DFT results

melt-quenched amorphous Se₅₂Ge₄₀Te₈ by r2SCAN+rVV10 (remark: a learned potential made the glass; this method failed its lab check; its conductivities tend to be low) → thermal conductivity at 100 K from Allen-Feldman theory 0.146 W/(m K), thermal conductivity at 150 K from Allen-Feldman theory 0.155 W/(m K), thermal conductivity at 200 K from Allen-Feldman theory 0.159 W/(m K), thermal conductivity at 250 K from Allen-Feldman theory 0.162 W/(m K), thermal conductivity at 400 K from Allen-Feldman theory 0.164 W/(m K), thermal conductivity at 500 K from Allen-Feldman theory 0.165 W/(m K)
melt-quenched amorphous In₂O₃-Ga₂O₃-MgO (molar ratio 62.8:14.2:23) by r2SCAN+rVV10 (remark: a learned potential made the glass; this method failed its lab check; its conductivities tend to be low) → thermal conductivity at 600 K from Allen-Feldman theory 0.897 W/(m K)